Calculated properties

Q: What does PBEsol+DMFT give for Ni₅PdTe₈ in F4̄3m, #216?
A: The electronic heat capacity coefficient γ is 27.59 mJ/(mol K²).

Task: estimate the r2SCAN result for Fe₂MoV₃ in P4/mmm, #123.
Answer: energy above hull 57 meV/atom, cohesive energy 4.89 eV/atom, states at Fermi level 0.73 per eV per atom, unenhanced Sommerfeld coefficient 10.38 mJ/(mol K²) and density 7.51 g/cm³

Q: What does r2SCAN+rVV10 give for Pb₂As₂Po₅ in P3̄m1, #164?
A: The energy above hull is 85 meV/atom, the cohesive energy is 2.80 eV/atom, the states at Fermi level is 0.005 per eV per atom, the unenhanced Sommerfeld coefficient is 0.099 mJ/(mol K²), the density is 9.14 g/cm³ and the formation energy with spin-orbit coupling is -0.010 eV/atom.

Task: estimate the r2SCAN result for GaMn₄Mo in F4̄3m, #216.
Answer: energy above hull 254 meV/atom, cohesive energy 3.43 eV/atom, states at Fermi level 0.93 per eV per atom, unenhanced Sommerfeld coefficient 13.14 mJ/(mol K²) and density 8.28 g/cm³

Task: estimate the r2SCAN result for YMg5Rh6 in Cmmm.
Answer: energy above hull 1 meV/atom, cohesive energy 4.33 eV/atom, states at Fermi level 0.44 per eV per atom, unenhanced Sommerfeld coefficient 12.4 mJ/(mol K²) and density 7.34 g/cm³

Task: estimate the r2SCAN result for RhAgNa₂O₄ in P2/m, #10.
Answer: energy above hull 27 meV/atom, cohesive energy 3.81 eV/atom, states at Fermi level 0.33 per eV per atom, unenhanced Sommerfeld coefficient 6.16 mJ/(mol K²) and density 5.59 g/cm³

Q: What does r2SCAN+U give for Tc₂NiRbO₈ in C2/m, #12?
A: The energy above hull is 60 meV/atom, the states at Fermi level is 0.27 per eV per atom, the unenhanced Sommerfeld coefficient is 7.7 mJ/(mol K²) and the density is 3.84 g/cm³.

Task: estimate the r2SCAN result for VBAsO in P4/nmm.
Answer: energy above hull 866 meV/atom, cohesive energy 4.71 eV/atom, states at Fermi level 0.30 per eV per atom, unenhanced Sommerfeld coefficient 2.84 mJ/(mol K²) and density 4.63 g/cm³

Q: What does r2SCAN give for Hf3Co2Ir in Cmmm?
A: The energy above hull is 0.0 meV/atom, the cohesive energy is 6.58 eV/atom, the states at Fermi level is 0.47 per eV per atom, the unenhanced Sommerfeld coefficient is 6.66 mJ/(mol K²), the density is 14.17 g/cm³ and the formation energy with spin-orbit coupling is -0.646 eV/atom.

Task: estimate the r2SCAN result for Al₃AuCo₂ in P4/mmm, #123.
Answer: energy above hull 51 meV/atom, cohesive energy 4.39 eV/atom, states at Fermi level 0.25 per eV per atom, unenhanced Sommerfeld coefficient 3.48 mJ/(mol K²), density 8.43 g/cm³ and formation energy with spin-orbit coupling -0.452 eV/atom

Q: What does r2SCAN give for huntite-type yttrium gallium borate (YGa3(BO3)4)?
A: The vibrational entropy (50 K) is 12 J/(mol K), the vibrational entropy (100 K) is 58 J/(mol K), the vibrational entropy (200 K) is 174 J/(mol K), the vibrational entropy (298 K) is 284 J/(mol K), the vibrational entropy (600 K) is 540 J/(mol K) and the vibrational entropy (1000 K) is 768 J/(mol K).

Q: What does r2SCAN give for Al₃GaPt₄Y₂ in P4̄m2, #115?
A: The energy above hull is 29 meV/atom, the cohesive energy is 5.63 eV/atom, the states at Fermi level is 0.50 per eV per atom, the unenhanced Sommerfeld coefficient is 11.8 mJ/(mol K²), the density is 10.13 g/cm³ and the formation energy with spin-orbit coupling is -1.158 eV/atom.

Q: What does PBEsol, harmonic, at constant volume give for LuCo2Tl in Pmma?
A: The harmonic heat capacity at 298 K by PBEsol is 96.0 J/(mol K).

Task: estimate the r2SCAN result for NpScS₃ in Cmcm, #63.
Answer: energy above hull 0.0 meV/atom, cohesive energy 5.65 eV/atom, states at Fermi level 0.05 per eV per atom, unenhanced Sommerfeld coefficient 0.55 mJ/(mol K²), density 5.87 g/cm³ and formation energy with spin-orbit coupling -2.117 eV/atom

Task: estimate the r2SCAN result for SnCu₂Y₅ in I4/mcm, #140.
Answer: energy above hull 23 meV/atom, cohesive energy 4.34 eV/atom, states at Fermi level 0.90 per eV per atom, unenhanced Sommerfeld coefficient 16.96 mJ/(mol K²), density 5.63 g/cm³ and formation energy with spin-orbit coupling -0.388 eV/atom

Q: What does PET-OMAD-S (machine-learned potential) give for V₂InAlO₈ in C2/m, #12?
A: The mean linear thermal expansion coefficient at 300 K is 6.497 10⁻⁶/K, the mean Grüneisen parameter at 300 K is 0.700, the heat capacity at constant pressure at 300 K is 216.0 J/(mol K) and the entropy at 298.15 K is 205.8 J/(mol K).

Task: estimate the r2SCAN result for V₂BiLaO₈ in I4̄m2, #119.
Answer: isochoric heat capacity (50 K) 54 J/(mol K), isochoric heat capacity (100 K) 119 J/(mol K), isochoric heat capacity (200 K) 191 J/(mol K), isochoric heat capacity (298 K) 229 J/(mol K), isochoric heat capacity (600 K) 275 J/(mol K) and isochoric heat capacity (1000 K) 289 J/(mol K)

Q: What does PBEsol give for Cd₂BeSTe₂ in Cm, #8?
A: The lowest optical phonon at the zone centre (negative if imaginary) is 45.52 cm⁻¹, the mean linear thermal expansion coefficient at 300 K is 6.331 10⁻⁶/K, the mean Grüneisen parameter at 300 K is 0.699, the heat capacity at constant pressure at 300 K is 137.22 J/(mol K) and the entropy at 298.15 K is 222.90 J/(mol K).

Task: estimate the r2SCAN+rVV10 result for glassy 67.5SiO₂-17.9B₂O₃-14.6Na₂O (mol%) (remark: a learned potential made the glass).
Answer: vibrational entropy at 300 K 1.90 k_B per atom and zero-point energy 104 meV/atom

Q: What does r2SCAN give for Pd₅Mo in Cmmm, #65?
A: The energy above hull is 31 meV/atom, the cohesive energy is 4.41 eV/atom, the states at Fermi level is 0.68 per eV per atom, the unenhanced Sommerfeld coefficient is 9.66 mJ/(mol K²) and the density is 11.64 g/cm³.

Task: estimate the r2SCAN+U result for CuBiAg₂F₈ in P1̄, #2.
Answer: energy above hull 55 meV/atom, states at Fermi level 0.37 per eV per atom, unenhanced Sommerfeld coefficient 10.6 mJ/(mol K²), density 6.30 g/cm³ and formation energy with spin-orbit coupling -1.779 eV/atom

Q: What does r2SCAN give for Sn₂Au₂Sr in C2/m, #12?
A: The energy above hull is 28 meV/atom, the cohesive energy is 3.59 eV/atom, the states at Fermi level is 0.38 per eV per atom, the unenhanced Sommerfeld coefficient is 4.55 mJ/(mol K²), the density is 9.35 g/cm³ and the formation energy with spin-orbit coupling is -0.563 eV/atom.

Task: estimate the r2SCAN result for CrB2 in P63/mmc.
Answer: vibrational entropy (50 K) 0.3 J/(mol K), vibrational entropy (100 K) 2.7 J/(mol K), vibrational entropy (200 K) 15.0 J/(mol K), vibrational entropy (298 K) 29.7 J/(mol K), vibrational entropy (600 K) 68.1 J/(mol K) and vibrational entropy (1000 K) 102.6 J/(mol K)
Measurements on CrB2 (P6/mmm) find a standard entropy of 38.95 J/(mol K) (298 K).

Q: What does PBEsol+DMFT give for Ni₃Pt₂ in I4/mmm, #139?
A: The electronic heat capacity coefficient γ is 41.495 mJ/(mol K²).

Q: What does r2SCAN give for Ga₅CoLa in P4/mmm, #123?
A: The energy above hull is 88 meV/atom, the cohesive energy is 3.65 eV/atom, the states at Fermi level is 0.32 per eV per atom, the unenhanced Sommerfeld coefficient is 5.32 mJ/(mol K²) and the density is 7.01 g/cm³.

Task: estimate the PBEsol+DMFT result for the (100) surface of RuFeSi in Cmcm (3.8 Å film).
Answer: electronic heat capacity coefficient γ 28.647 mJ/(mol K²)

Q: What does r2SCAN give for GaFe₂Ca in Pmma, #51?
A: The energy above hull is 139 meV/atom, the cohesive energy is 3.69 eV/atom, the states at Fermi level is 0.60 per eV per atom, the unenhanced Sommerfeld coefficient is 5.72 mJ/(mol K²) and the density is 5.12 g/cm³.

Q: What does r2SCAN give for Pt₆RhNb₂ in C2/m, #12?
A: The energy above hull is 37 meV/atom, the cohesive energy is 6.44 eV/atom, the states at Fermi level is 0.51 per eV per atom, the unenhanced Sommerfeld coefficient is 10.71 mJ/(mol K²), the density is 17.38 g/cm³ and the formation energy with spin-orbit coupling is -0.598 eV/atom.

Q: What does r2SCAN+rVV10 give for glassy 63.9Al₂O₃·36.1HfO₂ (remark: a learned potential made the glass)?
A: The vibrational entropy at 300 K is 1.78 k_B per atom and the zero-point energy is 85.4 meV/atom.

Task: estimate the r2SCAN result for Cs2Sr2(CO3)3 in I213.
Answer: vibrational entropy (50 K) 62 J/(mol K), vibrational entropy (100 K) 163 J/(mol K), vibrational entropy (200 K) 310 J/(mol K), vibrational entropy (298 K) 411 J/(mol K), vibrational entropy (600 K) 626 J/(mol K) and vibrational entropy (1000 K) 808 J/(mol K)

Task: estimate the PBEsol+DMFT result for V₃CN₂ in Immm, #71.
Answer: electronic heat capacity coefficient γ 13.176 mJ/(mol K²)

Q: What does r2SCAN give for CuRh₉Ni₂ in P4/mmm, #123?
A: The energy above hull is 43 meV/atom, the cohesive energy is 5.14 eV/atom, the states at Fermi level is 0.95 per eV per atom, the unenhanced Sommerfeld coefficient is 26.8 mJ/(mol K²) and the density is 11.59 g/cm³.